crystal & space group & case & method & harmonic heat capacity at 298 K by a learned potential [J/(mol K)] & lab value \\
\hline
IrBe2Zn & Fm-3m & element: Zn & a learned potential, harmonic, at constant volume, on a structure that the potential relaxed and DFT didn't & 84.0 & - \\
Nd2Ti2O5Se2 & I4/mmm & - & a learned potential, harmonic, at constant volume, on a structure that the potential relaxed and DFT didn't & 229 & - \\
LuAgTe2 & P-421m & - & a learned potential, harmonic, at constant volume, on a structure that the potential relaxed and DFT didn't & 97.6 & - \\
K4CuO2Br & Cmmm & - & a learned potential, harmonic, at constant volume, on a structure that the potential relaxed and DFT didn't & 184.0 & - \\
TaO(PO4) & Imm2 & - & a learned potential, harmonic, at constant volume, on a structure that the potential relaxed and DFT didn't & 112.7 & - \\
CoRuSb2 & P21/c & element: Sb & a learned potential, harmonic, at constant volume, on a structure that the potential relaxed and DFT didn't & 94.0 & - \\
PbGeBr2Cl2 & P1 & - & a learned potential, harmonic, at constant volume, on a structure that the potential relaxed and DFT didn't & 145.2 & - \\
BaSb2O4 & Pccn & - & a learned potential, harmonic, at constant volume, on a structure that the potential relaxed and DFT didn't & 144.9 & - \\
BaSrTiO4 & I4mm & - & a learned potential, harmonic, at constant volume, on a structure that the potential relaxed and DFT didn't & 144.2 & - \\
alpha-lithium aluminium oxide (LiAlO2) & R-3m & - & a learned potential, harmonic, at constant volume, on a structure that the potential relaxed and DFT didn't & 66.0 & heat capacity = 67.83 J/(mol K) (α, 298.15 K) \\
Nb2GeB2 & P-6m2 & element: Ge & a learned potential, harmonic, at constant volume, on a structure that the potential relaxed and DFT didn't & 94.5 & - \\
Pt4SiH2 & P4/mmm & element: H, at: M & a learned potential, harmonic, at constant volume, on a structure that the potential relaxed and DFT didn't & 142.8 & - \\
NaCo2P2 & I4/mmm & - & a learned potential, harmonic, at constant volume, on a structure that the potential relaxed and DFT didn't & 109.5 & - \\
Tl2AgCuS2 & Pccm & element: Cu & a learned potential, harmonic, at constant volume, on a structure that the potential relaxed and DFT didn't & 145.2 & - \\
Te7Se2O18 & C2 & - & a learned potential, harmonic, at constant volume, on a structure that the potential relaxed and DFT didn't & 524 & - \\
Na3YCu2Se4 & P21/m & - & a learned potential, harmonic, at constant volume, on a structure that the potential relaxed and DFT didn't & 239 & - \\
BaTeF6 & Pm & - & a learned potential, harmonic, at constant volume, on a structure that the potential relaxed and DFT didn't & 171.2 & - \\
Li4Pb7 & Immm & - & a learned potential, harmonic, at constant volume, on a structure that the potential relaxed and DFT didn't & 263 & - \\
Hf2TaGe2 & P4/mbm & element: Ge & a learned potential, harmonic, at constant volume, on a structure that the potential relaxed and DFT didn't & 118.0 & - \\
RbKNb2N4 & Pbca & - & a learned potential, harmonic, at constant volume, on a structure that the potential relaxed and DFT didn't & 157.6 & - \\
Cs2NaBiF6 & Fm-3m & - & a learned potential, harmonic, at constant volume, on a structure that the potential relaxed and DFT didn't & 233 & - \\
TaIrSn & Pnma & element: Sn & a learned potential, harmonic, at constant volume, on a structure that the potential relaxed and DFT didn't & 72.0 & - \\
Pd3Hg2 & I4/mmm & - & a learned potential, harmonic, at constant volume, on a structure that the potential relaxed and DFT didn't & 121.0 & - \\
SrCu2 & P6/mmm & - & a learned potential, harmonic, at constant volume, on a structure that the potential relaxed and DFT didn't & 72.6 & - \\
CsCuCdSe2 & I-4m2 & element: Cu & PET-MAD, harmonic, at constant volume, on a structure that the potential relaxed and DFT didn't & 122.0 & - \\
CsCaLaTe3 & Cmcm & element: Cs & a learned potential, harmonic, at constant volume, on a structure that the potential relaxed and DFT didn't & 145.8 & - \\
NiHgIn4 & Cmmm & - & a learned potential, harmonic, at constant volume, on a structure that the potential relaxed and DFT didn't & 145.8 & - \\
PtPb2 & Pa-3 & - & a learned potential, harmonic, at constant volume, on a structure that the potential relaxed and DFT didn't & 73.5 & - \\
Cs2SiIF5 & P-6 & - & a learned potential, harmonic, at constant volume, on a structure that the potential relaxed and DFT didn't & 182.7 & - \\
scheelite-type strontium molybdate(VI) (SrMoO4) & - & element: Mo & PET-OMat, harmonic, at constant volume, on a structure that the potential relaxed and DFT didn't & 117.6 & heat capacity = 27.982 cal/(mol K) (298 K) \\
TaMoSn & Pnma & element: Sn & a learned potential, harmonic, at constant volume, on a structure that the potential relaxed and DFT didn't & 71.7 & - \\
Li4Pd2HF & P-6m2 & - & a learned potential, harmonic, at constant volume, on a structure that the potential relaxed and DFT didn't & 155.2 & - \\